Calculated properties

NaCl-type SmS, 4f electrons in the valence by r2SCAN0 => Debye temperature 280 K [experiment: Debye temperature 247 K (black, single crystal, calorimetric, thermal relaxation calorimetry)]